Simulation summary

Ti<sub>3</sub>GaN<sub>2</sub> (P6<sub>3</sub>/mmc, no. 194) by SevenNet-l3i5 (machine-learned potential) -> cell volume V (12 atoms) 142.7 Å³
CoIn<sub>5</sub> (I4/mcm, no. 140) by PBEsol -> unit cell volume 512.0 Å³, number of atoms in the cell 24, volume per atom 21.33 Å³
Ta<sub>3</sub>Al (Pm-3n, no. 223) by r2SCAN -> conventional cell volume 139.0 Å³, number of atoms in the cell 8, volume per atom 17.38 Å³
MgHg<sub>3</sub>S<sub>2</sub>Se<sub>2</sub> (R3m, no. 160) by HSE06 -> cell volume (hexagonal axes) 645.7 Å³, number of atoms in the cell 24, volume per atom 26.90 Å³
V3Si5Ge (C2) by MACE-MPA-0 (machine-learned potential) -> conventional cell volume (Z = 2) 232.9 Å³
Hg<sub>3</sub>Zn<sub>5</sub>Te<sub>8</sub> (P3m1, no. 156) by PBE -> cell volume V 514.7 Å³, number of formula units Z 1
Ir4In4AlB (C2/m) by r2SCAN -> volume of the conventional unit cell 336.2 Å³, number of formula units Z 2
AgCu<sub>4</sub>F<sub>8</sub> (C2/m, no. 12) by r2SCAN+U -> unit-cell volume (Z = 2) 379.6 Å³, volume per atom 14.60 Å³
Sc2TaNbGe2 (P-4m2) by r2SCAN -> unit-cell volume (6 atoms) 113.6 Å³
Rb<sub>2</sub>HfCl<sub>4</sub>Br<sub>2</sub> (I4/mmm, no. 139) by PBEsol -> cell volume V 544.2 Å³, number of atoms in the cell 18
LiNdTi<sub>2</sub>O<sub>6</sub> (Pmc2<sub>1</sub>, no. 26) by r2SCAN -> cell volume V (20 atoms) 225.0 Å³
CsAu (caesium auride) (Pm-3m, no. 221) by PBEsol -> cell volume V 71.51 Å³, number of atoms in the cell 2